Computed values

| Formula | Space group | Case | Theory | Remark | Result | expt. |
|---|---|---|---|---|---|---|
| thallium bismuth copper telluride TlBi$_2$CuTe$_4$ | Cmc2$_1$ | - | r2SCAN+rVV10 | - | mean atomic volume 32 Å³ per atom | - |
| aluminum nitride | - | (0001)-plane biaxial strain: +1% | DFT-PBEsol | - | longitudinal wave speed c$_L$ in a polycrystal 10.40 km/s; transverse sound velocity v$_t$ of the polycrystalline aggregate 6.079 km/s; elastic Debye temperature θ$_D$ 913.7 K | unstrained AlN (P63mc): longitudinal speed of sound 10800 m/s, transverse speed of sound 6360 m/s, or 6.36 km/s, Debye temperature 1150 K (298 K) |
| Ta2WIr | P4/mmm | - | DFT (r2SCAN) | - | lowest optical-branch frequency at the BZ center (negative for an imaginary mode) 109.8 cm-1 | - |
| Zn4B6O13 | I-43m | - | r2SCAN+rVV10 | - | frequency of the softest optical mode at the Brillouin-zone center 135 cm-1; maximum phonon frequency ω$_{max}$ at Γ (with NAC) 1185 cm-1 | - |
| magnesium nickel fluoride MgNiF$_6$ | R-3 | - | DFT (r2SCAN) | - | magnetic moment 0.0 μ_B/atom | - |
| Cs2NaMoF6 | P-6m2 | - | DFT (r2SCAN) | - | E$_f$ -2.9 eV per atom | - |
| calcium zinc nitride CaZnN | P4/nmm | - | DFT-PBEsol | - | E$_f$ -0.5 eV per atom | - |
| magnesium aluminum selenide MgAl$_2$Se$_4$ | R-3m | - | DFT (r2SCAN) | without LO-TO splitting | highest phonon wavenumber at q = 0 (without LO–TO splitting) 477 cm-1 | - |
| mercury aluminum sulfide HgAl$_2$S$_4$ | I-4 | - | r2SCAN, of the electrons alone | - | refractive index anisotropy (Δn) 0.083; refractive index 2.307 | - |
| NaPaO3 | Im-3 | element: Na | PET-OMat, harmonic (on a structure that the potential relaxed and DFT didn't) | - | lowest zone-center optical phonon frequency (MLIP, imaginary shown as negative) 17 cm-1; ω$_{max}$(Γ) (MLIP, no LO-TO splitting) 743 cm-1; lowest cell-doubling zone-boundary phonon frequency (MLIP, imaginary modes shown as negative) 21 cm-1; imaginary soft-mode frequency from an ML potential (most negative value, 0 if none) 0 cm-1; MLIP maximum phonon frequency 774 cm-1; average phonon frequency from a machine-learning interatomic potential 249 cm-1 | - |
| ThIr3B2 | P6/mmm | - | r2SCAN+rVV10 | - | E$_f$ -0.7 eV per atom | - |
| cesium chromium oxide CsCr$_4$O$_8$ | I4/m | - | r2SCAN+U | - | max. atomic moment 2.03 Bohr magnetons; magnetization 0.71 T; abs((N_↑ − N_↓)/(N_↑ + N_↓)) at E$_F$ 100 %; energy advantage of parallel spin alignment over the best alternative arrangement 35 meV per magnetic atom | - |